Crystal & Space group & Theory & Magnetic moment [μB/formula unit] \\
\hline
orthorhombic GaNb₂Ge₂Si & Pmma & DFT-r2SCAN & 0.00 \\